PtIrBr7 (space group No. 62) by r²SCAN+rVV10 => net magnetic moment 0.00 μB/formula unit
chalcopyrite ZnGeSb2 (space group I-42d) by r²SCAN+rVV10 => net moment per formula unit 0.00 μB
RbKTiMoN4 (space group No. 29) by r²SCAN => net magnetic moment 0.00 μB per formula unit
YZr2N3 (space group No. 164) by r²SCAN => magnetic moment per formula unit 0.00 μB